Computed values

At the r²SCANh level, Ca11ThC24 (No. 6) shows a total spin moment per formula unit of 0.00 μB. At the DFT (r2SCAN) level, Ni5O4(AsO4)2 (No. 12) shows a total spin moment per formula unit of 0.00 μB. At the r²SCAN+rVV10 level, SnWO4 (Pnma) shows a total spin moment per formula unit of 0.00 μB. According to MS-B86bl, Cs2CrBr6 (No. 225) (remark: other calculations of this phase find no net moment) has a total spin moment per formula unit of 2.31 μB. At the DFT (PBEsol) level, Pd2GaAl2 (No. 164) shows a total spin moment per formula unit of 0.00 μB. At the DFT (r2SCAN) level, CaAlSiN3 (No. 9) shows a total spin moment per formula unit of 0.00 μB. At the DFT (PBEsol) level, Fe3GaPb2 (P6/mmm) shows a total spin moment per formula unit of 0.00 μB. According to hybrid DFT (HSE06), SrTi2Nb2O6 (No. 123) has a total spin moment per formula unit of 0.00 μB.